mBJ predicts that smithsonite (ZnCO$_3$) (R$\bar{3}$c) (-3% biaxial strain in the (11-20) plane, other dimensions held) has a calculated minimum direct energy gap of 6.615 eV.

HSE06 hybrid DFT predicts that CaPdO$_3$ (P6$_3$22) has a calculated minimum direct energy gap of 3.663 eV.

HSE06+D3(BJ) gives LiH$_2$I (P2$_1$/m) (-0.75% biaxial strain in the (001) plane) a calculated minimum direct energy gap of 5.838 eV.

HSE06+D3(BJ) predicts that Ga$_4$Se$_3$S (P6$_3$mc) (+1.2% uniaxial strain along [1-100]) has a calculated minimum direct energy gap of 1.886 eV.

HSE06 hybrid DFT predicts that SrCaAl$_2$Si$_2$O$_8$F$_2$ (C2) has a calculated minimum direct energy gap of 7.152 eV.

DD-RSH-CAM gives Cs2CdO2 (I4/mmm) (on the lattice of Rb2CdO2) a calculated minimum direct energy gap of 4.594 eV.

evGW0@r2SCAN gives InAl$_2$AsSb$_2$ (P3m1) (on the lattice of InGa2AsSb2) a calculated minimum direct energy gap of 0.674 eV.

HSE06 hybrid DFT predicts that Nb$_2$O$_5$ (C2/m) has a calculated minimum direct energy gap of 4.146 eV. Measurements on Nb2O5 (orthorhombic, Pbam) find a band gap of 3.5 eV.

HSE06 hybrid DFT predicts that HgN$_4$H$_8$Cl$_2$ (C2/m) (on the lattice of ZnN4H8Cl2) has a calculated minimum direct energy gap of 4.544 eV and a median photon energy of the optical transitions of 11.26 eV.

B3PW91 predicts that Al$_4$P$_3$Sb (Amm2) has a calculated minimum direct energy gap of 1.609 eV.

HSE06 hybrid DFT gives Sr$_3$Pb$_3$N$_2$Bi$_2$ (P$\bar{3}$m1) (remark: doubtful: the gap is so narrow that the bands may be crossed or inverted) a calculated minimum direct energy gap of 0.101 eV.

HSE06 hybrid DFT predicts that Cd$_4$S$_3$Se (Cm) has a calculated minimum direct energy gap of 1.948 eV.